Calculated properties

[r2SCAN] InSn5 in P-1: Sn 5p PDOS per atom integrated over occupied states = 2.4, occupied Sn 5p band center relative to the Fermi level = -3.14 eV
[HSE06 + SOC] Ca2Bi2O2Se3 in C2/m, p-type carriers: (S²σ/τ)_max at T = 300 K = 6.6 ×10¹⁰ W/(m K² s), (S²σ/τ)_max at T = 600 K = 22 ×10¹⁰ W/(m K² s), (S²σ/τ)_max at T = 900 K = 40 ×10¹⁰ W/(m K² s)
[r²SCAN with HSE06 band edges] cadmium beryllium sulfide (Cd4BeS5) in I-4, vanadium incorporated on the Cd sublattice: emission bandwidth at 300 K for hole capture by a center of charge 0 = 0.43 eV
[r2SCAN] La-Mg-Pt-Sn compound LaMg2PtSn in I4mm: Bader partial charge averaged over La sites = 1.57 e, Bader partial charge averaged over Mg sites = 1.49 e, Bader partial charge averaged over Pt sites = -2.69 e, Bader partial charge averaged over Sn sites = -1.85 e
[r2SCAN] Hf-Ti-In compound Hf9TiIn2 in P4/mmm: reflectance (λ = 450 nm) = 52 %, reflectance (λ = 550 nm) = 56 %, reflectance (λ = 633 nm) = 60 %, reflectance (λ = 650 nm) = 61 %
[HSE06] Ni3Mo2O8(SeO3) in P-1, (001)-oriented surface, O termination above 2 O, from the bulk band edges: CBM depth below vacuum = 4.4 eV
[r2SCAN] strontium palladium silicide (SrPd2Si2) in I4/mmm: plasma frequency = 5.4 eV, Fermi velocity vF (rms) = 0.62 ×10⁶ m/s, Allen–Dynes logarithmically averaged phonon energy = 15 meV, λ-weighted rms phonon frequency √⟨ω²⟩ = 21 meV, electron-phonon coupling constant λ times mean square phonon energy = 260 meV², energy below which phonons contribute 50% of the EPC constant λ = 13 meV
[r2SCAN] copper titanium sulfide (Cu4TiS4) in I-42m (remark: without LO-TO splitting): highest-frequency Γ mode without LO–TO splitting = 440 cm⁻¹
[r²SCAN+rVV10 with HSE06 band edges] C8H7KO2S in P21/c, F on O's site, site 4e at 0.1 0.06 0.66 (remark: further charges may be stable): ε(+/0) − Ev = 1.44 eV, Ec − ε(+/0) = 2.87 eV
[LAK] Ta-Ti-W compound TaTi4W5 in P4/mmm: density of states within about 0.2 eV of the Fermi energy = 1.427 states/eV per atom
[HSE06] 10H-ZnS in P63mc, Cu on Zn's site, site 2b at 1/3 2/3 0.4: ε(0/-) − Ev = 1.09 eV, Ec − ε(0/-) = 2.30 eV; vs measured: ZnS (phase not stated): defect level above the valence band 1250 meV (for Cu, acceptor)
[PBEsol] MgGeS2 in R-3m (remark: doubtful): static dielectric constant ε0 = 83